| compound | space group | system | theory | magnetic moment [μ_B/atom] |
|---|---|---|---|---|
| Co2Pd7 | P-31m | - | SCAN+rVV10 | 0.72 |
| TlIn₂VCl₆ | P2₁/c | - | r2SCAN+U+rVV10 | 0.00 |
| FeO | P6₃mc | on the lattice of CoO | HSE06 | 2.00 |
| CsMnInCl6 | P312 | - | optB88-vdW | 0.56 |